Simulation summary

crystal  symmetry  functional  ω_p,a [eV]  ω_p,b [eV]  ω_p,c [eV]  free-carrier plasma frequency along the direction where it is highest [eV]
MoIn4  Im-3m  r2SCAN+rVV10  1.21  1.21  1.21  1.21